{"formula": "triclinic La4As2O4S5", "sg": "P1, No. 1", "case": "conduction electrons", "xc": "HSE06+SOC", "thermopower at 900 K for a doping level of 1e+18 cm⁻³ [uV/K]": -750, "thermopower at 900 K for a doping level of 1e+19 cm⁻³ [uV/K]": -552, "thermopower at 900 K for a doping level of 1e+20 cm⁻³ [uV/K]": -353, "thermopower at 900 K for a doping level of 1e+21 cm⁻³ [uV/K]": -151}
{"formula": "C2H3CuN4S", "sg": "P21/c", "case": "holes", "xc": "r2SCAN+SOC", "remark": "The holes are so heavy that they may hop rather than move in bands, which the calculation assumes", "thermopower at 900 K for a doping level of 1e+18 cm⁻³ [uV/K]": 876, "thermopower at 900 K for a doping level of 1e+19 cm⁻³ [uV/K]": 678, "thermopower at 900 K for a doping level of 1e+20 cm⁻³ [uV/K]": 479, "thermopower at 900 K for a doping level of 1e+21 cm⁻³ [uV/K]": 280}
{"formula": "monoclinic Li5TaO5", "sg": "C2/m, No. 12", "case": "holes", "xc": "r2SCAN+SOC", "thermopower at 900 K for a doping level of 1e+18 cm⁻³ [uV/K]": 865, "thermopower at 900 K for a doping level of 1e+19 cm⁻³ [uV/K]": 667, "thermopower at 900 K for a doping level of 1e+20 cm⁻³ [uV/K]": 469, "thermopower at 900 K for a doping level of 1e+21 cm⁻³ [uV/K]": 272}
{"formula": "tetragonal SrAl4Sb2O12", "sg": "I4/m, No. 87", "case": "conduction electrons", "xc": "r2SCAN+SOC", "thermopower at 900 K for a doping level of 1e+18 cm⁻³ [uV/K]": -533, "thermopower at 900 K for a doping level of 1e+19 cm⁻³ [uV/K]": -337, "thermopower at 900 K for a doping level of 1e+20 cm⁻³ [uV/K]": -156}
{"formula": "tetragonal Na2MgB4N4H20", "sg": "I4_1/a, No. 88", "case": "conduction electrons", "xc": "HSE06+SOC", "thermopower at 900 K for a doping level of 1e+18 cm⁻³ [uV/K]": -659, "thermopower at 900 K for a doping level of 1e+19 cm⁻³ [uV/K]": -461, "thermopower at 900 K for a doping level of 1e+20 cm⁻³ [uV/K]": -266, "thermopower at 900 K for a doping level of 1e+21 cm⁻³ [uV/K]": -86}
{"formula": "hexagonal ordered W0.25Mo0.75Se2", "sg": "P-6m2, No. 187", "case": "holes", "xc": "r2SCAN+SOC", "remark": "The undoped crystal's own electrons and holes change the coefficient by 10 μV/K or more up to 10¹⁸ per cm³ at 900 K, and the second set's often at heavier doping and lower temperature too. Those values hang on the gap, and on giving electrons and holes the same relaxation time. r2SCAN usually makes a gap too narrow", "thermopower at 900 K for a doping level of 1e+18 cm⁻³ [uV/K]": 374, "thermopower at 900 K for a doping level of 1e+19 cm⁻³ [uV/K]": 442, "thermopower at 900 K for a doping level of 1e+20 cm⁻³ [uV/K]": 253, "thermopower at 900 K for a doping level of 1e+21 cm⁻³ [uV/K]": 108}
{"formula": "Cu2CdSnTe3S", "sg": "Cm", "case": "electrons", "xc": "r2SCAN+SOC", "remark": "The undoped crystal's own electrons and holes change the coefficient by 10 μV/K or more up to 10¹⁸ per cm³ at 300 K, up to 10¹⁹ at 600 K and up to 10¹⁹ at 900 K, and the second set's often at heavier doping and lower temperature too. Those values hang on the gap, and on giving electrons and holes the same relaxation time. r2SCAN usually makes a gap too narrow. HSE06 gives these bands a gap of 0.62 eV", "thermopower at 900 K for a doping level of 1e+18 cm⁻³ [uV/K]": -67, "thermopower at 900 K for a doping level of 1e+19 cm⁻³ [uV/K]": -103, "thermopower at 900 K for a doping level of 1e+20 cm⁻³ [uV/K]": -139}
{"formula": "monoclinic La5YN6", "sg": "C2/m, No. 12", "case": "conduction electrons", "xc": "HSE06+SOC", "thermopower at 900 K for a doping level of 1e+18 cm⁻³ [uV/K]": -332, "thermopower at 900 K for a doping level of 1e+19 cm⁻³ [uV/K]": -387, "thermopower at 900 K for a doping level of 1e+20 cm⁻³ [uV/K]": -210, "thermopower at 900 K for a doping level of 1e+21 cm⁻³ [uV/K]": -67}
{"formula": "tetragonal Bi2Cu2O2TeS", "sg": "P4mm, No. 99", "case": "conduction electrons", "xc": "r2SCAN+SOC", "remark": "The undoped crystal's own electrons and holes change the coefficient by 10 μV/K or more up to 10¹⁹ per cm³ at 300 K, up to 10²⁰ at 600 K and up to 10²⁰ at 900 K, and the second set's often at heavier doping and lower temperature too. Those values, of which some even have their sign reversed, hang on the gap, and on giving electrons and holes the same relaxation time. r2SCAN usually makes a gap too narrow. HSE06 gives these bands a gap of 0.27 eV", "thermopower at 900 K for a doping level of 1e+18 cm⁻³ [uV/K]": 4, "thermopower at 900 K for a doping level of 1e+19 cm⁻³ [uV/K]": -2, "thermopower at 900 K for a doping level of 1e+20 cm⁻³ [uV/K]": -54, "thermopower at 900 K for a doping level of 1e+21 cm⁻³ [uV/K]": -96}
{"formula": "monoclinic YMoN3", "sg": "P2_1/m, No. 11", "case": "holes", "xc": "HSE06+SOC", "thermopower at 900 K for a doping level of 1e+18 cm⁻³ [uV/K]": 768, "thermopower at 900 K for a doping level of 1e+19 cm⁻³ [uV/K]": 569, "thermopower at 900 K for a doping level of 1e+20 cm⁻³ [uV/K]": 372, "thermopower at 900 K for a doping level of 1e+21 cm⁻³ [uV/K]": 182}
{"formula": "orthorhombic AgCu2PS4", "sg": "Pmn2_1, No. 31", "case": "holes", "xc": "HSE06+SOC", "thermopower at 900 K for a doping level of 1e+18 cm⁻³ [uV/K]": 668, "thermopower at 900 K for a doping level of 1e+19 cm⁻³ [uV/K]": 471, "thermopower at 900 K for a doping level of 1e+20 cm⁻³ [uV/K]": 285, "thermopower at 900 K for a doping level of 1e+21 cm⁻³ [uV/K]": 149}
{"formula": "hexagonal RbMo3Se3", "sg": "P6_3/m, No. 176", "case": "conduction electrons", "xc": "r2SCAN+SOC", "remark": "The undoped crystal's own electrons and holes change the coefficient by 10 μV/K or more up to 10²⁰ per cm³ at 300 K, up to 10²⁰ at 600 K and up to 10²¹ at 900 K, and the second set's often at heavier doping and lower temperature too. Those values hang on the gap, and on giving electrons and holes the same relaxation time. r2SCAN can close a real gap. HSE06 gives these bands no gap", "thermopower at 900 K for a doping level of 1e+18 cm⁻³ [uV/K]": -7, "thermopower at 900 K for a doping level of 1e+19 cm⁻³ [uV/K]": -7, "thermopower at 900 K for a doping level of 1e+20 cm⁻³ [uV/K]": -6, "thermopower at 900 K for a doping level of 1e+21 cm⁻³ [uV/K]": -15}
{"formula": "NaCl-type cesium fluoride", "case": "holes", "xc": "r2SCAN+SOC", "thermopower at 900 K for a doping level of 1e+18 cm⁻³ [uV/K]": 913, "thermopower at 900 K for a doping level of 1e+19 cm⁻³ [uV/K]": 715, "thermopower at 900 K for a doping level of 1e+20 cm⁻³ [uV/K]": 517, "thermopower at 900 K for a doping level of 1e+21 cm⁻³ [uV/K]": 321}
{"formula": "vacancy-ordered double perovskite cesium tin(IV) chloride", "sg": "Fm-3m, No. 225", "case": "conduction electrons", "xc": "HSE06+SOC", "thermopower at 900 K for a doping level of 1e+18 cm⁻³ [uV/K]": -558, "thermopower at 900 K for a doping level of 1e+19 cm⁻³ [uV/K]": -361, "thermopower at 900 K for a doping level of 1e+20 cm⁻³ [uV/K]": -176}
{"formula": "triclinic SrSi7P10", "sg": "P1, No. 1", "case": "holes", "xc": "r2SCAN+SOC", "remark": "The undoped crystal's own electrons and holes change the coefficient by 10 μV/K or more up to 10¹⁹ per cm³ at 900 K, and the second set's often at heavier doping and lower temperature too. Those values hang on the gap, and on giving electrons and holes the same relaxation time. r2SCAN usually makes a gap too narrow. HSE06 gives these bands a gap of 1.36 eV", "thermopower at 900 K for a doping level of 1e+18 cm⁻³ [uV/K]": 176, "thermopower at 900 K for a doping level of 1e+19 cm⁻³ [uV/K]": 495, "thermopower at 900 K for a doping level of 1e+20 cm⁻³ [uV/K]": 306, "thermopower at 900 K for a doping level of 1e+21 cm⁻³ [uV/K]": 110}
{"formula": "triclinic K2H7P3O9", "sg": "P-1, No. 2", "case": "holes", "xc": "r2SCAN+SOC", "remark": "The holes are so heavy that they may hop rather than move in bands, which the calculation assumes", "thermopower at 900 K for a doping level of 1e+18 cm⁻³ [uV/K]": 840, "thermopower at 900 K for a doping level of 1e+19 cm⁻³ [uV/K]": 641, "thermopower at 900 K for a doping level of 1e+20 cm⁻³ [uV/K]": 443, "thermopower at 900 K for a doping level of 1e+21 cm⁻³ [uV/K]": 243}
{"formula": "SrHfO3", "sg": "Cmcm", "case": "holes", "xc": "r2SCAN+SOC", "thermopower at 900 K for a doping level of 1e+18 cm⁻³ [uV/K]": 875, "thermopower at 900 K for a doping level of 1e+19 cm⁻³ [uV/K]": 677, "thermopower at 900 K for a doping level of 1e+20 cm⁻³ [uV/K]": 479, "thermopower at 900 K for a doping level of 1e+21 cm⁻³ [uV/K]": 284}
{"formula": "tetragonal La2Ag2O2TeSe", "sg": "P4mm, No. 99", "case": "holes", "xc": "r2SCAN+SOC", "thermopower at 900 K for a doping level of 1e+18 cm⁻³ [uV/K]": 642, "thermopower at 900 K for a doping level of 1e+19 cm⁻³ [uV/K]": 445, "thermopower at 900 K for a doping level of 1e+20 cm⁻³ [uV/K]": 261, "thermopower at 900 K for a doping level of 1e+21 cm⁻³ [uV/K]": 125}
{"formula": "monoclinic BaMgSiS4", "sg": "P2_1/m, No. 11", "case": "holes", "xc": "r2SCAN+SOC", "thermopower at 900 K for a doping level of 1e+18 cm⁻³ [uV/K]": 716, "thermopower at 900 K for a doping level of 1e+19 cm⁻³ [uV/K]": 518, "thermopower at 900 K for a doping level of 1e+20 cm⁻³ [uV/K]": 320, "thermopower at 900 K for a doping level of 1e+21 cm⁻³ [uV/K]": 118}
{"formula": "hexagonal CsMo3S3", "sg": "P6_3/m, No. 176", "case": "conduction electrons", "xc": "HSE06+SOC", "thermopower at 900 K for a doping level of 1e+18 cm⁻³ [uV/K]": -2, "thermopower at 900 K for a doping level of 1e+19 cm⁻³ [uV/K]": -2, "thermopower at 900 K for a doping level of 1e+20 cm⁻³ [uV/K]": 0}
{"formula": "Ba3In4O9", "sg": "R32", "case": "holes", "xc": "HSE06+SOC", "thermopower at 900 K for a doping level of 1e+18 cm⁻³ [uV/K]": 836, "thermopower at 900 K for a doping level of 1e+19 cm⁻³ [uV/K]": 637, "thermopower at 900 K for a doping level of 1e+20 cm⁻³ [uV/K]": 439, "thermopower at 900 K for a doping level of 1e+21 cm⁻³ [uV/K]": 240}
{"formula": "tetragonal Sr2GaNbO6", "sg": "I4/m, No. 87", "case": "holes", "xc": "r2SCAN+SOC", "thermopower at 900 K for a doping level of 1e+18 cm⁻³ [uV/K]": 842, "thermopower at 900 K for a doping level of 1e+19 cm⁻³ [uV/K]": 644, "thermopower at 900 K for a doping level of 1e+20 cm⁻³ [uV/K]": 446, "thermopower at 900 K for a doping level of 1e+21 cm⁻³ [uV/K]": 249}
{"formula": "BaSrMgSb2", "sg": "Cmc21", "case": "holes", "xc": "HSE06+SOC", "thermopower at 900 K for a doping level of 1e+18 cm⁻³ [uV/K]": 508, "thermopower at 900 K for a doping level of 1e+19 cm⁻³ [uV/K]": 377, "thermopower at 900 K for a doping level of 1e+20 cm⁻³ [uV/K]": 201, "thermopower at 900 K for a doping level of 1e+21 cm⁻³ [uV/K]": 67}
{"formula": "antiperovskite Na3OCl", "case": "conduction electrons", "xc": "r2SCAN+SOC", "thermopower at 900 K for a doping level of 1e+18 cm⁻³ [uV/K]": -515, "thermopower at 900 K for a doping level of 1e+19 cm⁻³ [uV/K]": -319, "thermopower at 900 K for a doping level of 1e+20 cm⁻³ [uV/K]": -141}
{"formula": "Cd2SeS", "sg": "P3m1", "case": "electrons", "xc": "r2SCAN+SOC", "thermopower at 900 K for a doping level of 1e+18 cm⁻³ [uV/K]": -386, "thermopower at 900 K for a doping level of 1e+19 cm⁻³ [uV/K]": -200, "thermopower at 900 K for a doping level of 1e+20 cm⁻³ [uV/K]": -71}
{"formula": "melilite-type La2Be2GeO7", "case": "holes", "xc": "r2SCAN+SOC", "thermopower at 900 K for a doping level of 1e+18 cm⁻³ [uV/K]": 754, "thermopower at 900 K for a doping level of 1e+19 cm⁻³ [uV/K]": 556, "thermopower at 900 K for a doping level of 1e+20 cm⁻³ [uV/K]": 358, "thermopower at 900 K for a doping level of 1e+21 cm⁻³ [uV/K]": 169}
{"formula": "wurtzite-derived beta-copper gallium oxide", "case": "conduction electrons", "xc": "r2SCAN+SOC", "remark": "The undoped crystal's own electrons and holes change the coefficient by 10 μV/K or more up to 10¹⁹ per cm³ at 600 K and up to 10¹⁹ at 900 K, and the second set's often at heavier doping and lower temperature too. Those values hang on the gap, and on giving electrons and holes the same relaxation time. r2SCAN usually makes a gap too narrow. HSE06 gives these bands a gap of 1.53 eV", "thermopower at 900 K for a doping level of 1e+18 cm⁻³ [uV/K]": -291, "thermopower at 900 K for a doping level of 1e+19 cm⁻³ [uV/K]": -284, "thermopower at 900 K for a doping level of 1e+20 cm⁻³ [uV/K]": -212, "thermopower at 900 K for a doping level of 1e+21 cm⁻³ [uV/K]": -67}
{"formula": "rhombohedral TlClO3 (thallium(I) chlorate)", "sg": "R3m, No. 160", "case": "conduction electrons", "xc": "HSE06+SOC", "thermopower at 900 K for a doping level of 1e+18 cm⁻³ [uV/K]": -754, "thermopower at 900 K for a doping level of 1e+19 cm⁻³ [uV/K]": -556, "thermopower at 900 K for a doping level of 1e+20 cm⁻³ [uV/K]": -360, "thermopower at 900 K for a doping level of 1e+21 cm⁻³ [uV/K]": -178}
{"formula": "LiNbO3-type MgTiO3", "sg": "R3c", "case": "holes", "xc": "r2SCAN+SOC", "thermopower at 900 K for a doping level of 1e+18 cm⁻³ [uV/K]": 873, "thermopower at 900 K for a doping level of 1e+19 cm⁻³ [uV/K]": 674, "thermopower at 900 K for a doping level of 1e+20 cm⁻³ [uV/K]": 476, "thermopower at 900 K for a doping level of 1e+21 cm⁻³ [uV/K]": 283}
{"formula": "triclinic Sr2MoO5", "sg": "P1, No. 1", "case": "conduction electrons", "xc": "HSE06+SOC", "thermopower at 900 K for a doping level of 1e+18 cm⁻³ [uV/K]": -817, "thermopower at 900 K for a doping level of 1e+19 cm⁻³ [uV/K]": -619, "thermopower at 900 K for a doping level of 1e+20 cm⁻³ [uV/K]": -421, "thermopower at 900 K for a doping level of 1e+21 cm⁻³ [uV/K]": -225}
{"formula": "NaLiSe", "sg": "Pnma", "case": "electrons", "xc": "HSE06+SOC", "thermopower at 900 K for a doping level of 1e+18 cm⁻³ [uV/K]": -458, "thermopower at 900 K for a doping level of 1e+19 cm⁻³ [uV/K]": -265, "thermopower at 900 K for a doping level of 1e+20 cm⁻³ [uV/K]": -102}
{"formula": "cubic Ga4As3N", "sg": "P-43m, No. 215", "case": "holes", "xc": "HSE06+SOC", "thermopower at 900 K for a doping level of 1e+18 cm⁻³ [uV/K]": -5, "thermopower at 900 K for a doping level of 1e+19 cm⁻³ [uV/K]": 12, "thermopower at 900 K for a doping level of 1e+20 cm⁻³ [uV/K]": 145, "thermopower at 900 K for a doping level of 1e+21 cm⁻³ [uV/K]": 158}